DFT results

Formula; Symmetry; Method; Remark; Result
CaFeAs₂O₇; P2₁/c, No. 14; r²SCAN+U shifted to the HSE06 gap; -; "calculated onset above band gap 1.91 eV; onset of direct absorption at 10 per μm 5.56 eV; direct absorption at 589 nm 0.00 per μm; efficiency of an ideal solar cell 0.5 μm thick by direct absorption 0.5 %"
FeTh2Se5; C2/c; r²SCAN shifted to the HSE06 gap; -; "calculated onset above band gap 0.16 eV; onset of direct absorption at 10 per μm 2.65 eV; direct absorption at 589 nm 1.5 per μm; efficiency of an ideal solar cell 0.5 μm thick by direct absorption 18.7 %"
KUO₃I; P2₁/m, No. 11; r²SCAN shifted to the HSE06 gap; -; "calculated onset above band gap 0.06 eV; onset of direct absorption at 10 per μm 2.74 eV; direct absorption at 589 nm 0.00 per μm; efficiency of an ideal solar cell 0.5 μm thick by direct absorption 10.2 %"
ZnAlSbTe; R3m, No. 160; r²SCAN+rVV10 shifted to the HSE06 gap; -; "calculated onset above band gap 0.31 eV; onset of direct absorption at 10 per μm 3.12 eV; direct absorption at 589 nm 0.22 per μm; efficiency of an ideal solar cell 0.5 μm thick by direct absorption 14.7 %"
MgZn₆V₁₂O₂₄; P1, No. 1; r²SCAN+U shifted to the HSE06 gap; -; "calculated onset above band gap 0.05 eV; efficiency of an ideal solar cell 0.5 μm thick by direct absorption 27.6 %"
CrIrI6; C2; r²SCAN+U+rVV10 shifted to the HSE06 gap; -; "calculated onset above band gap 0.14 eV; onset of direct absorption at 10 per μm 2.23 eV; direct absorption at 589 nm 7.7 per μm; efficiency of an ideal solar cell 0.5 μm thick by direct absorption 23.0 %"
FeAsSe; P2₁, No. 4; r²SCAN shifted to the HSE06 gap; -; "calculated onset above band gap 0.11 eV; onset of direct absorption at 10 per μm 1.84 eV; direct absorption at 589 nm 15 per μm; efficiency of an ideal solar cell 0.5 μm thick by direct absorption 26.2 %"
Tl₂CuNiF₆; P4/mmm, No. 123; r²SCAN+U shifted to the HSE06 gap; -; "calculated onset above band gap 0.02 eV; onset of direct absorption at 10 per μm 3.07 eV; direct absorption at 589 nm 0.00 per μm; efficiency of an ideal solar cell 0.5 μm thick by direct absorption 16.1 %"
TeSe₂; P1, No. 1; r²SCAN+rVV10 shifted to the HSE06 gap; -; "calculated onset above band gap 0.12 eV; onset of direct absorption at 10 per μm 1.39 eV; direct absorption at 589 nm 16 per μm; efficiency of an ideal solar cell 0.5 μm thick by direct absorption 28.7 %"
Nd₃VO₄Se₃; Pm, No. 6; r²SCAN shifted to the HSE06 gap; 4f levels left out; "calculated onset above band gap 0.42 eV; onset of direct absorption at 10 per μm 3.08 eV; direct absorption at 589 nm 0.00 per μm; efficiency of an ideal solar cell 0.5 μm thick by direct absorption 12.2 %"
GaGe₄V₂₀S₄₀; I4̄, No. 82; r²SCAN shifted to the HSE06 gap; -; "calculated onset above band gap 0.23 eV; onset of direct absorption at 10 per μm 1.22 eV; direct absorption at 589 nm 15 per μm; efficiency of an ideal solar cell 0.5 μm thick by direct absorption 23.6 %"
Ti₂TeS₆; C2/m, No. 12; r²SCAN+rVV10 shifted to the HSE06 gap; -; "calculated onset above band gap 0.37 eV; onset of direct absorption at 10 per μm 1.36 eV; direct absorption at 589 nm 39 per μm; efficiency of an ideal solar cell 0.5 μm thick by direct absorption 16.6 %"
Cd₅TeSe₄; P3m1, No. 156; r²SCAN+rVV10 shifted to the HSE06 gap; -; "calculated onset above band gap 0.66 eV; onset of direct absorption at 10 per μm 3.11 eV; direct absorption at 589 nm 4.9 per μm; efficiency of an ideal solar cell 0.5 μm thick by direct absorption 19.4 %"
LiTl2Pu3O12; R-3m; r²SCAN shifted to the HSE06 gap; -; "calculated onset above band gap 0.40 eV; onset of direct absorption at 10 per μm 2.94 eV; direct absorption at 589 nm 0.00 per μm; efficiency of an ideal solar cell 0.5 μm thick by direct absorption 7.8 %"
Rb2VTe3; P-1; r²SCAN+rVV10 shifted to the HSE06 gap; -; "calculated onset above band gap 0.04 eV; onset of direct absorption at 10 per μm 1.93 eV; direct absorption at 589 nm 12 per μm; efficiency of an ideal solar cell 0.5 μm thick by direct absorption 28.3 %"
CsK₂PdO₂; Pnnm, No. 58; r²SCAN+rVV10 shifted to the HSE06 gap; -; "calculated onset above band gap 0.08 eV; onset of direct absorption at 10 per μm 1.94 eV; direct absorption at 589 nm 0.00 per μm; efficiency of an ideal solar cell 0.5 μm thick by direct absorption 8.3 %"
Na₈Sb₂Po; Immm, No. 71; r²SCAN+rVV10 shifted to the HSE06 gap; -; "calculated onset above band gap 0.27 eV; onset of direct absorption at 10 per μm 2.28 eV; direct absorption at 589 nm 7.4 per μm; efficiency of an ideal solar cell 0.5 μm thick by direct absorption 21.0 %"
Ru2SeS3; P21; r²SCAN shifted to the HSE06 gap; -; "calculated onset above band gap 0.89 eV; onset of direct absorption at 10 per μm 2.87 eV; direct absorption at 589 nm 0.41 per μm; efficiency of an ideal solar cell 0.5 μm thick by direct absorption 10.9 %"
CuFeI₂Cl₂; C2, No. 5; r²SCAN+U+rVV10 shifted to the HSE06 gap; -; "calculated onset above band gap 0.11 eV; onset of direct absorption at 10 per μm 2.12 eV; direct absorption at 589 nm 9.4 per μm; efficiency of an ideal solar cell 0.5 μm thick by direct absorption 23.0 %"
Rb₂PuBr₄Cl₂; C2/m, No. 12; r²SCAN+rVV10 shifted to the HSE06 gap; -; "calculated onset above band gap 0.03 eV; onset of direct absorption at 10 per μm 3.28 eV; direct absorption at 589 nm 0.00 per μm; efficiency of an ideal solar cell 0.5 μm thick by direct absorption 10.4 %"
KOsONCl5; P21/m; r²SCAN+rVV10 shifted to the HSE06 gap; -; "calculated onset above band gap 0.00 eV; onset of direct absorption at 10 per μm 2.05 eV; efficiency of an ideal solar cell 0.5 μm thick by direct absorption 21.6 %"
Li4FeSbPo2O12; P1; r²SCAN shifted to the HSE06 gap; -; "calculated onset above band gap 0.19 eV; onset of direct absorption at 10 per μm 1.99 eV; direct absorption at 589 nm 13 per μm; efficiency of an ideal solar cell 0.5 μm thick by direct absorption 22.0 %"